First-principles data

compound	space group	method	ρλ figure of merit along the worst transport axis [×10⁻¹⁶ Ω m²]
Nb-Ni-Ru-Zn compound NbNiRuZn	I-4m2, no. 119	r2SCAN	52.1
TiVW6	P4/mmm	r2SCAN	8.74